First-principles data

LaCuNiGe<sub>2</sub> (lanthanum copper nickel germanide) (P4/nmm) was studied in r²SCAN+rVV10, where its cell volume (Z = 2) equals 173.2 Å³ and its volume per atom equals 17.32 Å³.
Within r²SCAN, hexagonal titanium diboride is found to have a cell volume of 25.53 Å³, a number of formula units Z of 1 and a volume per atom of 8.510 Å³.